NaAsSe₂ in No. 166 | PBE | cell volume V (hexagonal axes, 12 atoms): 287.1 Å³
AlPaS4 in I41/amd | r2SCAN | cell volume V: 571.2 Å³ | number of formula units Z: 4
intermetallic AgAl in No. 166 | EAM (force field) (remark: doubtful: it relaxed to a cell whose proportions differ from the given one's by over 8%) | cell volume V (hexagonal axes): 99.87 Å³ | number of atoms in the cell: 6
intermetallic KSr₂Tl in No. 225 | r2SCAN | cell volume V: 622.7 Å³ | number of atoms in the cell: 16
LiCrOS in No. 156 | PBEsol (remark: not the ground state) | cell volume V: 47.76 Å³ | number of formula units Z: 1 | volume per atom: 11.94 Å³
intermetallic NiPd₃InBi in No. 156 | OFR2 | cell volume V: 99.75 Å³ | number of formula units Z: 1
copper zinc arsenide (CuZnAs) in No. 186 | PET-OMat-S (machine-learned potential) | cell volume V: 111.0 Å³ | number of formula units Z: 2 | volume per atom: 18.50 Å³
yttrium silver antimonide (YAg₂Sb) in No. 194 | PET-OMat-S (machine-learned potential) | cell volume V: 183.5 Å³ | number of atoms in the cell: 8
Ca2ZrO4 in P4122 | r2SCAN | cell volume V (28 atoms): 415.8 Å³
lead bromide (PbBr₂) in No. 156 | rVV10 | cell volume V (9 atoms): 319.2 Å³
MoRh in P-6m2 | LDA | cell volume V: 28.08 Å³ | number of formula units Z: 1
cadmium mercury sulfide (Cd₂HgS₃) in No. 36 | PBEsol | cell volume V (Z = 4): 600.8 Å³
Ag3CuBr8 in R-3m | r2SCAN | cell volume V (hexagonal axes, Z = 3): 918.2 Å³
C₂₄H₁₅NF₆O₈S₈ in No. 2 | rVV10 | cell volume V (Z = 1): 653.3 Å³
Zn₂PbGeAs₄ in No. 5 | PBEsol | cell volume V (16 atoms): 389.3 Å³
holmium rhodium silicide (Ho₂Rh₃Si₅) in No. 72 | r2SCAN | cell volume V (40 atoms): 646.4 Å³
GaTeI in No. 14 | r2SCAN | cell volume V (12 atoms): 447.1 Å³
cubic lithium bismuthide in No. 225 | r2SCAN+D3(BJ) | cell volume V (Z = 4): 292.0 Å³
La2Ni4P3 in I-4m2 | MACE-MPA-0 (machine-learned potential) | cell volume V: 297.7 Å³ | number of formula units Z: 2
Rb2LaYTe4 in P2/m | vdW-DF-cx | cell volume V: 303.5 Å³ | number of atoms in the cell: 8
CaMgAg5 in I-4m2 | r2SCAN | cell volume V (14 atoms): 276.8 Å³
Ga5P4As in I-4 | PET-OMat-S (machine-learned potential) | cell volume V: 428.2 Å³ | number of formula units Z: 2 | volume per atom: 21.41 Å³
IrCoRhAl4 in Amm2 | MACE-MPA-0 (machine-learned potential) | cell volume V (Z = 2): 202.1 Å³ | volume per atom: 14.44 Å³
half-Heusler ScPtSb | HSEsol | cell volume V: 248.4 Å³ | number of atoms in the cell: 12 | volume per atom: 20.70 Å³